First-principles data

Task: estimate the r2SCAN meta-GGA result for cubic ZnPd3 in No. 221.
Answer: Re ε_r at 633 nm wavelength -8.9 and imaginary part of the dielectric function at 633 nm 19

Q: What does r2SCAN meta-GGA give for Ba5Pt5Zn2 in C2/m?
A: The Re ε_r at 633 nm wavelength is 2.5 and the imaginary part of the dielectric function at 633 nm is 12.

Task: estimate the r2SCAN meta-GGA result for trigonal Zn2Pd2LaBa in No. 164.
Answer: Re ε_r at 633 nm wavelength -8.1 and imaginary part of the dielectric function at 633 nm 11

Task: estimate the r2SCAN meta-GGA result for YbHgPb in P63/mmc.
Answer: Re ε_r at 633 nm wavelength -8.6 and imaginary part of the dielectric function at 633 nm 18